Calculated properties

Calculations on KHf2Cl6 (P-31m) with PET-OMat-S (machine-learned potential) yield a volume of 28.1 Å³ per atom. With DFT (r2SCAN), we obtain for alumina (#12) a nearest neighbours (Al–O) of 1.77 Å. Calculations on recoil-free γ-ray resonance absorption by antimony-121 in LaRh<sub>2</sub>SbP (#129) with DFT (r2SCAN) yield an isomer shift against InSb (Sb) of 1.94 mm/s, a quadrupole coupling (Sb) of 0.28 mm/s, a field gradient Vzz (Sb) of -0.63 ×10²¹ V/m² and a field gradient's asymmetry (Sb) of 0.00. With DFT-PBEsol, we obtain for LaPtIn<sub>3</sub> (#107) (-1% (001) biaxial strain) a density of states within about 0.2 eV of the Fermi level of 0.467 states/eV per atom. With DFT (r2SCAN), we obtain for Fe<sub>2</sub>AlSi (#123) a lowest optical phonon at the zone centre (negative if imaginary) of 222.1 cm⁻¹. Calculations on V2CoNi (P4/mmm) with DFT (r2SCAN) yield a mean Bader charge (V) of 0.81 e, a mean Bader charge (Co) of -0.73 e and a mean Bader charge (Ni) of -0.90 e. With DFT (r2SCAN), we obtain for TiRh<sub>5</sub> (#65) a field gradient Vzz (Ti) of 1.19 ×10²¹ V/m², a field gradient's asymmetry (Ti) of 0.54, a quadrupole coupling size (Ti) of 7.08 MHz and a highest NQR line (Ti) of 1.47 MHz. Calculations on CoPtAsO<sub>6</sub> (#163) with r2SCAN+U yield a sizes of spin moments (with spin-orbit coupling, Co) of 2.72 μB, a sizes of spin moments (with spin-orbit coupling, Pt) of 0.17 μB and a net spin moment (with spin-orbit coupling) of 3.90 μB per formula unit. Calculations on LaYTe<sub>3</sub>(0 0 1) surface (#63) (terminated by half a layer of LaTe, with Te beneath) with r2SCAN+rVV10 yield a surface energy of 0.68 J/m². Calculations on the Ge<sub>La</sub>-N<sub>O</sub> complex in hexagonal lanthanum oxide with DFT (r2SCAN) (remark: Ge_La–N_O(+5) may not be converged) yield a metastable transition level above valence band (+5/+4) of 0.76 eV. With r2SCAN with HSE06 band edges, we obtain for an Ag<sub>C</sub> center in diamond (carbon) (at the chemical potential limit most favorable to the defect) a formation energy with Fermi level at valence band top (charge +3) of 12.99 eV, a formation energy with Fermi level at valence band top (charge +2) of 12.37 eV, a formation energy with Fermi level at valence band top (charge +1) of 12.98 eV, a formation energy with Fermi level at valence band top (charge 0) of 15.04 eV, a formation energy with Fermi level at valence band top (charge -1) of 18.13 eV and a formation energy with Fermi level at valence band top (charge -2) of 22.67 eV. With DFT (r2SCAN), we obtain for ScFeRh<sub>14</sub> (#123) a net magnetic moment of 0.00 μB per atom. Calculations on Sr<sub>3</sub>AgIn (#63) with DFT (r2SCAN) yield a unscreened plasma energy of free electrons of 3.10 eV, a least unscreened plasma energy over polarisations of 2.72 eV, a lowest plasmon of 9.19 eV, a plasmonic quality −ε1/ε2 at 633 nm of 0.93, a sunlight absorbed by an opaque piece of 39 % and a daylight through a 10 nm film of 54 %. Calculations on Mo3Se3S2Te (P1) with rVV10 (remark: doubtful) yield a mean electron effective mass of 0.73 electron masses. With r2SCAN+rVV10, we obtain for melt-quenched amorphous Ge<sub>0.36</sub>Te<sub>0.34</sub>As<sub>0.3</sub> (remark: a learned potential made the glass) a density of 5.293 g/cm³, a Young's modulus of 31.675 GPa, a mean coordination of 3.033, a mean bond length of 2.586 Å and a formation energy of 0.079 eV/atom. With hybrid DFT (HSE06), we obtain for BaCdSbF (P4/nmm) a calculated least direct gap of 0.87 eV and a calculated band gap with spin-orbit coupling of 0.64 eV.